Computed values

PBEsol predicts that BaScTe$_{2}$F [P4/mmm] has a unit cell volume of 136.7 Å³ and a number of atoms in the cell of 5.

r²SCAN0 predicts that KPF$_{6}$ (potassium hexafluorophosphate) [I4/m] has a unit cell volume (16 atoms) of 280.0 Å³.

PBE+U gives Cu$_{2}$NiCrF$_{7}$ [Imma] a cell volume V (Z = 4) of 551.3 Å³.

PBE gives PdCo3Si4 [Pm] a unit cell volume (Z = 1) of 100.3 Å³.

r²SCAN+U+rVV10 predicts that CuSiF$_{6}$·4H$_{2}$O [P2$_{1}$/c] has a cell volume (40 atoms) of 343.2 Å³.

r²SCAN predicts that Ti$_{2}$ZrMoC$_{4}$ [Pmmm] has a unit cell volume of 87.08 Å³ and a number of formula units Z of 1.

r²SCAN+D3(BJ) predicts that Au$_{4}$Se$_{4}$BrCl$_{3}$ [P1] has a cell volume of 319.7 Å³ and a number of formula units Z of 1.

SCAN+rVV10 gives NaCdAs [F$\bar{4}$3m] a conventional cell volume (Z = 4) of 274.3 Å³ and a volume per atom of 22.86 Å³.

r²SCAN gives CrFe$_{3}$Sb$_{4}$ [P$\bar{3}$m1] a volume of the unit cell (Z = 1) of 153.4 Å³ and a volume per atom of 19.18 Å³.

r²SCAN+rVV10 gives Sr2LaInSe4 [P2/m] a unit cell volume of 243.6 Å³ and a number of atoms in the cell of 8.

PBE gives PbSiGe$_{2}$ [I$\bar{4}$2d] a volume of the unit cell (Z = 4) of 429.5 Å³.

r²SCAN+rVV10 predicts that ZrSn2S4 [Pbam] has a cell volume (14 atoms) of 357.4 Å³ and a volume per atom of 25.53 Å³.

optB88-vdW gives Ag$_{2}$TeI$_{6}$ [R$\bar{3}$] a unit cell volume (hexagonal axes) of 1011 Å³ and a number of atoms in the cell of 27.

PBEsol gives SrMgIn$_{8}$ [P4/m] a unit cell volume of 258.6 Å³ and a number of formula units Z of 1.

r²SCAN+rVV10 predicts that BaZrTe$_{3}$ [P6$_{3}$/mmc] has a unit cell volume (10 atoms) of 344.8 Å³ and a volume per atom of 34.48 Å³.

r²SCANh gives BC8N [R3m] a unit cell volume (hexagonal axes) of 170.1 Å³ and a number of formula units Z of 3.

r²SCAN gives Sr$_{2}$Cr$_{2}$N$_{5}$ [C2/c] a cell volume V (36 atoms) of 517.3 Å³.

rev-vdW-DF2 predicts that Hg$_{5}$Zn$_{2}$S$_{7}$ [I$\bar{4}$m2] has a unit cell volume (28 atoms) of 691.8 Å³ and a volume per atom of 24.71 Å³.

PET-MAD-S 1.6 (machine-learned potential) gives Pd$_{3}$Ag$_{3}$Sn$_{2}$ [Pmm2] a conventional cell volume (8 atoms) of 138.4 Å³.

r²SCAN+D3(BJ) gives CuS2C2O6H6 [P-1] a volume of the conventional unit cell (Z = 1) of 188.0 Å³.

r²SCAN gives Ca$_{3}$Au$_{2}$Sn$_{3}$ [Cmcm] a cell volume (32 atoms) of 817.9 Å³ and a volume per atom of 25.56 Å³.

HSE06 predicts that KZnSH [R$\bar{3}$m] has a cell volume V (hexagonal axes) of 478.9 Å³, a number of formula units Z of 6 and a volume per atom of 19.95 Å³.

r²SCAN gives Cd$_{5}$TeSe$_{4}$ [R3m] a conventional cell volume (hexagonal axes) of 900.0 Å³, a number of formula units Z of 3 and a volume per atom of 30.00 Å³.

revTPSS predicts that CaYB$_{4}$ [P6/mmm] has a unit cell volume of 72.58 Å³, a number of atoms in the cell of 6 and a volume per atom of 12.10 Å³.

PET-OMat-S (machine-learned potential) gives Re3B [Cmcm] a unit cell volume of 201.4 Å³ and a number of atoms in the cell of 16.

r²SCAN gives Ta$_{12}$Ni$_{11}$B$_{10}$ [P$\bar{6}$m2] a conventional cell volume (33 atoms) of 385.4 Å³ and a volume per atom of 11.68 Å³.

r²SCAN predicts that Li$_{8}$Hg [P$\bar{3}$1m] has a unit cell volume (Z = 1) of 169.1 Å³.

r²SCAN gives Sc7Fe2Se2 [Imm2] a cell volume (Z = 2) of 440.2 Å³.

PBEsol predicts that Hf3WC4 [Pm-3m] has a volume of the unit cell of 92.86 Å³ and a number of formula units Z of 1.

MS-PBEl predicts that PtNiSi [F-43m] has a volume of the unit cell of 165.1 Å³ and a number of atoms in the cell of 12.

PBEsol gives SnP$_{3}$ (tin triphosphide) [R$\bar{3}$m] a cell volume (hexagonal axes) of 485.2 Å³ and a number of formula units Z of 6.

rev-vdW-DF2 gives PbMgS$_{2}$ [P$\bar{6}$m2] a unit cell volume (8 atoms) of 237.9 Å³.